BaPdCl₄ [Pbcn] was studied in r2SCAN+rVV10, where its conventional cell volume equals 636.5 Å³, its number of formula units Z equals 4 and its volume per atom equals 26.52 Å³.
Within vdW-DF-C09, CrSi2-type TaGe₂ is found to have a unit cell volume of 144.9 Å³ and a number of formula units Z of 3.
Within r²SCAN, LaCoSi [I4₁md] is found to have a unit-cell volume (Z = 4) of 250.1 Å³.
Within PBEsol, Be₂Zn₂SeSTe₂ [P3m1] is found to have a volume of the conventional unit cell of 172.7 Å³ and a number of formula units Z of 1.